Calculated properties

hafnium zinc nitride Hf2ZnN (P63/mmc); AM05; frequency of the lowest Γ-point optical mode (negative values denote imaginary frequencies): 49.06 cm^-1
CuBiZrS4 (Imma), at 1 GPa; r2SCAN meta-GGA; frequency of the lowest Γ-point optical mode (negative values denote imaginary frequencies): 40.03 cm^-1
Pd5Sn (C2/m), +1.5% biaxial strain in the (010) plane; r2SCAN meta-GGA; frequency of the lowest Γ-point optical mode (negative values denote imaginary frequencies): 98.44 cm^-1
sodium beryllium phosphide NaBeP (P4/nmm); DFT (PBEsol); frequency of the lowest Γ-point optical mode (negative values denote imaginary frequencies): 155.3 cm^-1; mean high-frequency relative permittivity: 7.565; mean long-wavelength refractive index: 2.751